Calculated properties

RbK2IBr4 in C2/c was studied in r2SCAN+rVV10, where its Vzz at the Rb nucleus equals -5.18 ×10²¹ V/m², its Rb quadrupolar asymmetry parameter ηQ equals 0.71, its absolute value of eQV_zz/h at the rubidium nucleus equals 16.7 MHz, its Rb NQR frequency ν_NQR (highest line) equals 9.05 MHz, its Vzz at the I nucleus equals 179 ×10²¹ V/m² and its I quadrupolar asymmetry parameter ηQ equals 0.01.
Within r²SCAN, YSc2GaO in P4/mmm is found to have a Vzz at the Ga nucleus of 2.54 ×10²¹ V/m², a Ga quadrupolar asymmetry parameter ηQ of 0.00, an absolute value of eQV_zz/h at the gallium nucleus of 10.5 MHz, a Ga NQR frequency ν_NQR (highest line) of 5.24 MHz, a Vzz at the O nucleus of -0.61 ×10²¹ V/m² and an O quadrupolar asymmetry parameter ηQ of 0.00.
Within r2SCAN+rVV10, triclinic C₁₀H₈CdClN₃S in P1̄ is found to have a Vzz at the Cl nucleus of -6.05 ×10²¹ V/m², a Cl quadrupolar asymmetry parameter ηQ of 0.70, an absolute value of eQV_zz/h at the chlorine nucleus of 12.0 MHz and a Cl NQR frequency ν_NQR (highest line) of 6.45 MHz.
hexagonal Hf₃IrPd₂Al₃ in P6̄2m was studied in r²SCAN, where its Vzz at the Hf nucleus equals -5.19 ×10²¹ V/m², its absolute value of eQV_zz/h at the hafnium nucleus equals 423 MHz, its Hf NQR frequency ν_NQR (highest line) equals 90.4 MHz, its Vzz at the Pd nucleus equals 12.2 ×10²¹ V/m² and its Pd quadrupolar asymmetry parameter ηQ equals 0.00.
orthorhombic RbH₂PO₂ in Pnma was studied in r²SCAN, where its Vzz at the O nucleus equals 7.18 ×10²¹ V/m², its O quadrupolar asymmetry parameter ηQ equals 0.20, its absolute value of eQV_zz/h at the oxygen nucleus equals 4.45 MHz and its O NQR frequency ν_NQR (highest line) equals 1.32 MHz.
Within r2SCAN+rVV10, tetragonal BeSnSb₂ in I4̄2d is found to have a Vzz at the Sb nucleus of -30.8 ×10²¹ V/m², a Sb quadrupolar asymmetry parameter ηQ of 0.51, an absolute value of eQV_zz/h at the antimony nucleus of 404 MHz and a Sb NQR frequency ν_NQR (highest line) of 116 MHz.
Within r2SCAN+rVV10, cubic Cs₂CeUSe₆ in Fm3̄m is found to have a Vzz at the Cs nucleus of 0.00 ×10²¹ V/m², a Vzz at the Ce nucleus of 0.00 ×10²¹ V/m², a Vzz at the U nucleus of 0.00 ×10²¹ V/m², a Vzz at the Se nucleus of -1.59 ×10²¹ V/m² and a Se quadrupolar asymmetry parameter ηQ of 0.00.
monoclinic Sc₂Ru₃Al₂ in C2/m was studied in r²SCAN, where its Vzz at the Sc nucleus equals 2.57 ×10²¹ V/m², its Sc quadrupolar asymmetry parameter ηQ equals 0.53, its absolute value of eQV_zz/h at the scandium nucleus equals 13.7 MHz, its Sc NQR frequency ν_NQR (highest line) equals 2.84 MHz, its Vzz at the Al nucleus equals -1.21 ×10²¹ V/m² and its Al quadrupolar asymmetry parameter ηQ equals 0.24.
monoclinic RhPt₇B₃ in Cm was studied in r²SCAN, where its Vzz at the Rh nucleus equals 4.79 ×10²¹ V/m² and its Rh quadrupolar asymmetry parameter ηQ equals 0.36.
monoclinic Y₂MgHfO₆ in P2₁/c was studied in r²SCAN, where its Vzz at the Y nucleus equals -9.04 ×10²¹ V/m², its Y quadrupolar asymmetry parameter ηQ equals 0.79, its Vzz at the Mg nucleus equals 0.84 ×10²¹ V/m², its Mg quadrupolar asymmetry parameter ηQ equals 0.19, its absolute value of eQV_zz/h at the magnesium nucleus equals 4.04 MHz and its Mg NQR frequency ν_NQR (highest line) equals 1.20 MHz.
orthorhombic Ca₄GaSnN₂ in Amm2 was studied in r²SCAN, where its Vzz at the Ga nucleus equals 5.57 ×10²¹ V/m², its Ga quadrupolar asymmetry parameter ηQ equals 0.30, its absolute value of eQV_zz/h at the gallium nucleus equals 23.0 MHz, its Ga NQR frequency ν_NQR (highest line) equals 11.7 MHz, its Vzz at the Sn nucleus equals 17.1 ×10²¹ V/m² and its Sn quadrupolar asymmetry parameter ηQ equals 0.07.
Within r²SCAN, tetragonal Pt₂AuIn in P4/mmm is found to have a Vzz at the In nucleus of -3.50 ×10²¹ V/m², an In quadrupolar asymmetry parameter ηQ of 0.00, an absolute value of eQV_zz/h at the indium nucleus of 65.3 MHz and an In NQR frequency ν_NQR (highest line) of 10.9 MHz.
Within r²SCAN, tetragonal Y₅Fe₂Zn in I4/mcm is found to have a Vzz at the Fe nucleus of -4.84 ×10²¹ V/m², a Fe quadrupolar asymmetry parameter ηQ of 0.44, a Vzz at the Zn nucleus of 0.99 ×10²¹ V/m², a Zn quadrupolar asymmetry parameter ηQ of 0.32, an absolute value of eQV_zz/h at the zinc nucleus of 2.93 MHz and a Zn NQR frequency ν_NQR (highest line) of 0.861 MHz.
Within r2SCAN+rVV10, Ba6Ga2NF in Fm-3m is found to have a Vzz at the Ba nucleus of -10.6 ×10²¹ V/m², a Ba quadrupolar asymmetry parameter ηQ of 0.00, an absolute value of eQV_zz/h at the barium nucleus of 60.6 MHz, a Ba NQR frequency ν_NQR (highest line) of 30.3 MHz, a Vzz at the Ga nucleus of 0.00 ×10²¹ V/m² and a Vzz at the N nucleus of 0.00 ×10²¹ V/m².
trigonal LaZn₂As₂ in P3̄m1 was studied in r²SCAN, where its Vzz at the La nucleus equals -0.40 ×10²¹ V/m², its La quadrupolar asymmetry parameter ηQ equals 0.00, its absolute value of eQV_zz/h at the lanthanum nucleus equals 2.02 MHz, its La NQR frequency ν_NQR (highest line) equals 0.432 MHz, its Vzz at the Zn nucleus equals -0.20 ×10²¹ V/m² and its Zn quadrupolar asymmetry parameter ηQ equals 0.00.
Within r²SCAN, K2FeP2S6 in P21/c is found to have a Vzz at the P nucleus of -1.37 ×10²¹ V/m² and a P quadrupolar asymmetry parameter ηQ of 0.35.